First-principles data

Q: What does r²SCAN give for HfSbTe (P4/nmm, tetragonal)?
A: The unit cell volume (6 atoms) is 150.8 Å³.

Q: What does r²SCAN give for GeN8Si5 (Pm, monoclinic)?
A: The unit cell volume is 149.8 Å³, the number of formula units Z is 1 and the volume per atom is 10.70 Å³.

Q: What does MACE-MPA-0 (machine-learned potential) give for IrMg3Pt2Y3 (P-62m, hexagonal)?
A: The unit cell volume (Z = 1) is 191.8 Å³.

Q: What does PBEsol give for Cu4RuTa (F-43m, cubic)?
A: The unit cell volume is 297.4 Å³ and the number of formula units Z is 4.

Task: estimate the r²SCAN result for Na3LiCl4 (Pm-3m).
Answer: unit cell volume 165.1 Å³ and number of atoms in the cell 8

Task: estimate the HSE06 result for Ni2Ge (P63/mmc).
Answer: unit cell volume 68.78 Å³ and number of atoms in the cell 6

Task: estimate the HSE12s result for Cd6Cu (R-3).
Answer: unit cell volume (hexagonal axes, Z = 3) 437.8 Å³

Q: What does PET-OMat-S (machine-learned potential) give for Ga7N2P3As2 (Imm2)?
A: The unit cell volume (28 atoms) is 522.4 Å³.